Computed values

| Compound | Case | Method | Remark | Standard deviation of the site distribution of vertical levels for the -2 to -3 transition, referenced to the valence band top [eV] |
|---|---|---|---|---|
| a-Hf2Si2N2O5 | Pt-on-Si substitution | HSE | this method missed its lab check in oxides; a learned potential made the glass; often inside a band | 0.18 |